Calculated properties

* NiFeO3 (space group R32): DFT (PBEsol) net moment per formula unit 0.00 μB
* Pd4Pt2CoAl2 (space group Cm): r2SCAN meta-GGA (remark: another spin order may be lower) net moment per formula unit 2.55 μB
* TlAg2RuCl6 (space group R-3): r2SCAN+rVV10 net moment per formula unit 0.00 μB
* K₂AgAs (space group Cmcm, orthorhombic): r2SCAN+rVV10 net moment per formula unit 0.00 μB